Calculated properties

r2SCAN predicts that monoclinic LaO₄SrV (space group Cc, No. 9) has a Néel temperature T_N of 187 K, a mean-field critical temperature of 435 K, a spin wave (SW) bandwidth W_SW of 189 meV and a max. magnon speed of 37 km s⁻¹. When LaO4SrV (I4/mmm) is measured, the Néel temperature is 10 K (approximate, susceptibility and muSR).
r2SCAN predicts that Zr2FeIr2CuAl2 (space group P-4m2) has a Néel temperature T_N of 676 K, a mean-field critical temperature of 897 K, a spin wave (SW) bandwidth W_SW of 375 meV and a max. magnon speed of 91 km s⁻¹.